## monoclinic CaAu11Ge (C2/m)
DFT (r2SCAN) results
absorptive part of the interband relative permittivity at 0.5 eV: 107
absorptive part of the interband relative permittivity at 0.75 eV: 63
absorptive part of the interband relative permittivity at 1 eV: 41
absorptive part of the interband relative permittivity at 1.25 eV: 32
absorptive part of the interband relative permittivity at 1.5 eV: 20
absorptive part of the interband relative permittivity at 2 eV: 13

## hexagonal La3Au2Sb3 (P63/mmc)
r²SCAN+rVV10 results
absorptive part of the interband relative permittivity at 0.5 eV: 5.6
absorptive part of the interband relative permittivity at 0.75 eV: 14
absorptive part of the interband relative permittivity at 1 eV: 19
absorptive part of the interband relative permittivity at 1.25 eV: 15
absorptive part of the interband relative permittivity at 1.5 eV: 17
absorptive part of the interband relative permittivity at 2 eV: 19

## orthorhombic YScIr (Pnma)
DFT (r2SCAN) results
absorptive part of the interband relative permittivity at 0.5 eV: 57
absorptive part of the interband relative permittivity at 0.75 eV: 32
absorptive part of the interband relative permittivity at 1 eV: 28
absorptive part of the interband relative permittivity at 1.25 eV: 22
absorptive part of the interband relative permittivity at 1.5 eV: 25
absorptive part of the interband relative permittivity at 2 eV: 15

## HoHg (Pm-3m)
DFT (r2SCAN) results
absorptive part of the interband relative permittivity at 0.5 eV: 21
absorptive part of the interband relative permittivity at 0.75 eV: 14
absorptive part of the interband relative permittivity at 1 eV: 13
absorptive part of the interband relative permittivity at 1.25 eV: 17
absorptive part of the interband relative permittivity at 1.5 eV: 20
absorptive part of the interband relative permittivity at 2 eV: 16

## Sc5PdAg4 (P4/mmm)
DFT (r2SCAN) results
absorptive part of the interband relative permittivity at 0.5 eV: 53
absorptive part of the interband relative permittivity at 0.75 eV: 18
absorptive part of the interband relative permittivity at 1 eV: 8.6
absorptive part of the interband relative permittivity at 1.25 eV: 6.3
absorptive part of the interband relative permittivity at 1.5 eV: 6.4
absorptive part of the interband relative permittivity at 2 eV: 5.8

## orthorhombic Ba3GaAlGe2 (Imm2)
DFT (r2SCAN) results
absorptive part of the interband relative permittivity at 0.5 eV: 5.5
absorptive part of the interband relative permittivity at 0.75 eV: 7.7
absorptive part of the interband relative permittivity at 1 eV: 11
absorptive part of the interband relative permittivity at 1.25 eV: 12
absorptive part of the interband relative permittivity at 1.5 eV: 12
absorptive part of the interband relative permittivity at 2 eV: 14

## tetragonal HfCuGa2 (P4/mmm)
DFT (r2SCAN) results
absorptive part of the interband relative permittivity at 3 eV: 17
absorptive part of the interband relative permittivity at 5 eV: 11

## tetragonal Y2MgCBi (P4/mmm)
DFT (r2SCAN) results
absorptive part of the interband relative permittivity at 3 eV: 13
absorptive part of the interband relative permittivity at 5 eV: 7.1

## orthorhombic ThReB4 (Cmmm)
DFT (r2SCAN) results
absorptive part of the interband relative permittivity at 0.5 eV: 24
absorptive part of the interband relative permittivity at 0.75 eV: 22
absorptive part of the interband relative permittivity at 1 eV: 17
absorptive part of the interband relative permittivity at 1.25 eV: 20
absorptive part of the interband relative permittivity at 1.5 eV: 15
absorptive part of the interband relative permittivity at 2 eV: 14

## Ce2NiB10 (Pbam)
DFT (r2SCAN) results
absorptive part of the interband relative permittivity at 0.5 eV: 55
absorptive part of the interband relative permittivity at 0.75 eV: 34
absorptive part of the interband relative permittivity at 1 eV: 22
absorptive part of the interband relative permittivity at 1.25 eV: 18
absorptive part of the interband relative permittivity at 1.5 eV: 18
absorptive part of the interband relative permittivity at 2 eV: 13

## hexagonal BaPd3Cu2 (P6/mmm)
DFT (r2SCAN) results
absorptive part of the interband relative permittivity at 0.5 eV: 12
absorptive part of the interband relative permittivity at 0.75 eV: 7.7
absorptive part of the interband relative permittivity at 1 eV: 18
absorptive part of the interband relative permittivity at 1.25 eV: 26
absorptive part of the interband relative permittivity at 1.5 eV: 26
absorptive part of the interband relative permittivity at 2 eV: 21

## tetragonal VMo4Si3 (I4/mcm)
DFT (r2SCAN) results
absorptive part of the interband relative permittivity at 3 eV: 21
absorptive part of the interband relative permittivity at 5 eV: 11

## monoclinic NiPtSi2 (P21/m)
DFT (r2SCAN) results
absorptive part of the interband relative permittivity at 0.5 eV: 26
absorptive part of the interband relative permittivity at 0.75 eV: 26
absorptive part of the interband relative permittivity at 1 eV: 16
absorptive part of the interband relative permittivity at 1.25 eV: 13
absorptive part of the interband relative permittivity at 1.5 eV: 14
absorptive part of the interband relative permittivity at 2 eV: 15

## triclinic Tl3AuO6 (P-1)
DFT (r2SCAN) results
absorptive part of the interband relative permittivity at 0.5 eV: 1.7
absorptive part of the interband relative permittivity at 0.75 eV: 0.76
absorptive part of the interband relative permittivity at 1 eV: 0.79
absorptive part of the interband relative permittivity at 1.25 eV: 1.0
absorptive part of the interband relative permittivity at 1.5 eV: 1.7
absorptive part of the interband relative permittivity at 2 eV: 3.2

## orthorhombic AgCuSn2Te4 (Fmm2)
r²SCAN+rVV10 results
absorptive part of the interband relative permittivity at 3 eV: 9.4
absorptive part of the interband relative permittivity at 5 eV: 9.7

## orthorhombic VMoP2 (Imm2)
DFT (r2SCAN) results
absorptive part of the interband relative permittivity at 0.5 eV: 46
absorptive part of the interband relative permittivity at 0.75 eV: 15
absorptive part of the interband relative permittivity at 1 eV: 12
absorptive part of the interband relative permittivity at 1.25 eV: 14
absorptive part of the interband relative permittivity at 1.5 eV: 23
absorptive part of the interband relative permittivity at 2 eV: 23

## monoclinic Hf3Zr2Bi2 (C2/m)
DFT (r2SCAN) results
absorptive part of the interband relative permittivity at 3 eV: 16
absorptive part of the interband relative permittivity at 5 eV: 11

## tetragonal SrCa2GaN (P4/mmm)
r²SCAN+rVV10 results
absorptive part of the interband relative permittivity at 0.5 eV: 16
absorptive part of the interband relative permittivity at 0.75 eV: 8.3
absorptive part of the interband relative permittivity at 1 eV: 7.3
absorptive part of the interband relative permittivity at 1.25 eV: 11
absorptive part of the interband relative permittivity at 1.5 eV: 7.3
absorptive part of the interband relative permittivity at 2 eV: 5.1

## La2NiP2 (P63/mmc)
DFT (r2SCAN) results
absorptive part of the interband relative permittivity at 3 eV: 7.4
absorptive part of the interband relative permittivity at 5 eV: 8.0

## tetragonal LaPd5InP2 (P4/mmm)
DFT (r2SCAN) results
absorptive part of the interband relative permittivity at 0.5 eV: 70
absorptive part of the interband relative permittivity at 0.75 eV: 33
absorptive part of the interband relative permittivity at 1 eV: 31
absorptive part of the interband relative permittivity at 1.25 eV: 27
absorptive part of the interband relative permittivity at 1.5 eV: 23
absorptive part of the interband relative permittivity at 2 eV: 18

## monoclinic Ca3Hf2TaN6 (C2/m)
DFT (r2SCAN) results
absorptive part of the interband relative permittivity at 3 eV: 5.1
absorptive part of the interband relative permittivity at 5 eV: 3.4

## TaNiS3 (P21/m)
r²SCAN+rVV10 results
absorptive part of the interband relative permittivity at 0.5 eV: 30
absorptive part of the interband relative permittivity at 0.75 eV: 19
absorptive part of the interband relative permittivity at 1 eV: 12
absorptive part of the interband relative permittivity at 1.25 eV: 9.8
absorptive part of the interband relative permittivity at 1.5 eV: 9.4
absorptive part of the interband relative permittivity at 2 eV: 8.1

## tetragonal Cu2AlGeTe4 (I-42m)
r²SCAN+rVV10 results
absorptive part of the interband relative permittivity at 3 eV: 8.9
absorptive part of the interband relative permittivity at 5 eV: 9.2

## hexagonal Sc3RhIn3Sn2 (P-62m)
DFT (r2SCAN) results
absorptive part of the interband relative permittivity at 3 eV: 23
absorptive part of the interband relative permittivity at 5 eV: 8.3

## tetragonal ScGaGe2 (I4/mmm)
DFT (r2SCAN) results
absorptive part of the interband relative permittivity at 3 eV: 19
absorptive part of the interband relative permittivity at 5 eV: 7.4

## tetragonal Y2Pt4AuSi3 (P-4m2)
DFT (r2SCAN) results
absorptive part of the interband relative permittivity at 3 eV: 10
absorptive part of the interband relative permittivity at 5 eV: 8.3

## monoclinic La6SiSb2S3 (C2/m)
r²SCAN+rVV10 results
absorptive part of the interband relative permittivity at 0.5 eV: 5.9
absorptive part of the interband relative permittivity at 0.75 eV: 3.1
absorptive part of the interband relative permittivity at 1 eV: 3.8
absorptive part of the interband relative permittivity at 1.25 eV: 5.7
absorptive part of the interband relative permittivity at 1.5 eV: 6.8
absorptive part of the interband relative permittivity at 2 eV: 6.2

## cubic ScNi4Au (F-43m)
DFT (r2SCAN) results
absorptive part of the interband relative permittivity at 0.5 eV: 77
absorptive part of the interband relative permittivity at 0.75 eV: 56
absorptive part of the interband relative permittivity at 1 eV: 60
absorptive part of the interband relative permittivity at 1.25 eV: 47
absorptive part of the interband relative permittivity at 1.5 eV: 38
absorptive part of the interband relative permittivity at 2 eV: 21

## tetragonal Y2Ir3CuAl4 (P-4m2)
DFT (r2SCAN) results
absorptive part of the interband relative permittivity at 0.5 eV: 79
absorptive part of the interband relative permittivity at 0.75 eV: 48
absorptive part of the interband relative permittivity at 1 eV: 32
absorptive part of the interband relative permittivity at 1.25 eV: 24
absorptive part of the interband relative permittivity at 1.5 eV: 24
absorptive part of the interband relative permittivity at 2 eV: 15

## PtAsTe4 (C2/m)
r²SCAN+rVV10 results
absorptive part of the interband relative permittivity at 0.5 eV: 39
absorptive part of the interband relative permittivity at 0.75 eV: 47
absorptive part of the interband relative permittivity at 1 eV: 63
absorptive part of the interband relative permittivity at 1.25 eV: 53
absorptive part of the interband relative permittivity at 1.5 eV: 41
absorptive part of the interband relative permittivity at 2 eV: 24

## ZnGa15 (P-6m2)
DFT (r2SCAN) results
absorptive part of the interband relative permittivity at 3 eV: 6.9
absorptive part of the interband relative permittivity at 5 eV: 1.3

## hexagonal YbB2 (P6/mmm)
DFT (r2SCAN) results
absorptive part of the interband relative permittivity at 3 eV: 5.2
absorptive part of the interband relative permittivity at 5 eV: 5.1